formula; symmetry; case; method; remark; result
PtZrSe2Te2; Pm, no. 6; -; HSE06+D3(BJ); -; mean atomic volume 23.4 Å3/atom
CaV4S8; Cm; -; r2SCAN; -; "E_hull 28 meV per atom; E_coh per atom 4.73 eV per atom; crystallographic density Dx 3.10 g/cc"
Sr3Pd4Sb4; Pmmm; neutral Sr interstitial, 33-atom cell, from the pure elements; TM; doubtful: it includes the strain energy of another functional's geometry; formation enthalpy 0.85 eV
AlKP4O12; C2/m, no. 12; -; r2SCAN; -; "C44 24.2 GPa; C55 38.0 GPa; C66 10.1 GPa; C15 17.8 GPa; C25 7.8 GPa; C35 -4.7 GPa"
film of Hf3Al3C5 (0001) [P63/mmc] on La2O3 (0001) [P-3m1]; -; -; r2SCAN+rVV10; -; "minimum atom–atom distance between film and substrate 1.83 angstrom; interface dipole 1.30 eV"
GaSe (gallium selenide); -; sheet, bilayer, parallel stacking, Se above subsurface Se; r2SCAN+D3(BJ); -; interlayer binding energy Eb of the two sheets 0.248 J/m2
KNb3O8; Cmcm; on the r2SCAN structure; CAM-B3LYP; -; calculated smallest direct gap 7.39 eV
RbBiSe2O8; R-3, no. 148; -; r2SCAN; -; mean atomic volume 16.8 Å3/atom